crystal & symmetry & theory & result \\
\hline
Sr$_{2}$MgAg$_{2}$Zn & Ibam, orthorhombic & DFT-r2SCAN & nearest neighbours (Ag–Zn) 2.73 Å; nearest neighbours (Mg–Ag) 2.80 Å; nearest neighbours (Sr–Ag) 3.28 Å \\
ZrVSn & P4/nmm & DFT-r2SCAN & nearest neighbours (V–Sn) 2.78 Å; nearest neighbours (Zr–Sn) 2.92 Å \\
K2MnH9 & P-62m & DFT-r2SCAN & nearest neighbours (Mn–H) 1.52 Å; nearest neighbours (K–H) 2.61 Å \\
Rb$_{4}$Ca$_{3}$Br$_{10}$ & I4/mmm, tetragonal & r2SCAN+rVV10 & nearest neighbours (Ca–Br) 2.80 Å; nearest neighbours (Rb–Br) 3.34 Å \\
Cs2ZnFe(CN)6 & Fm-3m & DFT-r2SCAN & nearest neighbours (C–N) 1.17 Å; nearest neighbours (Fe–C) 1.88 Å; nearest neighbours (Zn–N) 2.13 Å; nearest neighbours (Cs–N) 3.69 Å \\
SrLaAuSe$_{3}$ & Cmcm, orthorhombic & r2SCAN+rVV10 & nearest neighbours (Au–Se) 2.60 Å; nearest neighbours (La–Se) 3.02 Å; nearest neighbours (Sr–Se) 3.11 Å \\
LaNpTe$_{6}$ & Amm2, orthorhombic & r2SCAN+rVV10 & nearest neighbours (Te–Te) 3.10 Å; nearest neighbours (Np–Te) 3.23 Å; nearest neighbours (La–Te) 3.26 Å \\
ScNiZn & Cmcm & DFT-r2SCAN & nearest neighbours (Ni–Zn) 2.52 Å; nearest neighbours (Sc–Ni) 2.63 Å \\
TlCeNbO$_{5}$ & C2/c, monoclinic & DFT-r2SCAN & nearest neighbours (Nb–O) 1.84 Å; nearest neighbours (Ce–O) 2.13 Å; nearest neighbours (Tl–O) 2.63 Å \\
Pd5BiAs & P4/mmm & DFT-r2SCAN & nearest neighbours (Pd–As) 2.50 Å; nearest neighbours (Pd–Bi) 2.88 Å \\
Y$_{3}$NiN & Cmcm, orthorhombic & DFT-r2SCAN & nearest neighbours (Y–N) 2.44 Å; nearest neighbours (Y–Ni) 2.78 Å \\
LiTlTcF$_{6}$ & P$\bar{3}$1c, trigonal & DFT-r2SCAN & nearest neighbours (Tc–F) 1.94 Å; nearest neighbours (Li–F) 2.04 Å; nearest neighbours (Tl–F) 2.77 Å \\
Ga8As7P & F-43m & DFT-r2SCAN & nearest neighbours (Ga–P) 2.40 Å; nearest neighbours (Ga–As) 2.44 Å \\
Sr$_{12}$Ga$_{6}$Al & Im$\bar{3}$, cubic & DFT-r2SCAN & nearest neighbours (Ga–Ga) 2.50 Å; nearest neighbours (Sr–Ga) 3.23 Å; nearest neighbours (Sr–Al) 3.90 Å \\
Sr$_{3}$Ag$_{8}$Zn$_{3}$ & C2/m, monoclinic & DFT-r2SCAN & nearest neighbours (Ag–Zn) 2.64 Å; nearest neighbours (Sr–Ag) 3.21 Å \\
Pt$_{5}$SnSb & P4/mmm, tetragonal & DFT-r2SCAN & nearest neighbours (Pt–Sb) 2.69 Å; nearest neighbours (Pt–Sn) 2.84 Å \\